Simulation summary

## B-type Gd2O3(100) surface, half a plane of O termination above GdO
r2SCAN results
γ_surf: 1.18 J/m^2

## Al4Ca6Sb7As(101) surface [Pm]
r2SCAN results
γ_surf: 0.63 J/m^2

## MnAg5In2 [Pmm2], (010) surface
r2SCAN results
γ_surf: 0.85 J/m^2

## CaFe2O4-type La2BaO4(100) surface
r2SCAN+rVV10 results
γ_surf: 0.97 J/m^2

## barium gallium oxide (BaGa2O4) [P6_3], (10-11) surface
r2SCAN results
γ_surf: 1.14 J/m^2

## beta-NbON(111) surface
r2SCAN+rVV10 results
γ_surf: 1.66 J/m^2

## MgF2 [Pbcn], (221) surface
r2SCAN results
γ_surf: 0.87 J/m^2

## iron antimonide (FeSb2) [Pnnm], (111) surface, treated as non-magnetic
PBEsol results
γ_surf: 1.10 J/m^2